- CdGa₄As₄Se (space group R3m), at 300 K: r2SCAN meta-GGA frequency below which heat is carried (50%) 63 cm-1, frequency below which heat is carried (90%) 117 cm-1
- Ba₂Rh₃AgSn₄ (space group P4̄m2): r2SCAN meta-GGA interband ε2 (3 eV) 6.5, interband ε2 (5 eV) 6.1
- MgNb₂O₆ (space group Pbcn): r²SCAN, of the electrons alone, at long wavelengths birefringence 0.200, refractive index 2.135
- ordered SrIn₂Ga₁.₅Al₀.₅ (space group P4̄m2): r2SCAN meta-GGA field gradient Vzz (Sr) 1.60 ×10²¹ V/m², field gradient's asymmetry (Sr) 0.28, quadrupole coupling size (Sr) 11.8 MHz, highest NQR line (Sr) 1.96 MHz, field gradient Vzz (Al) -1.83 ×10²¹ V/m², field gradient's asymmetry (Al) 0.00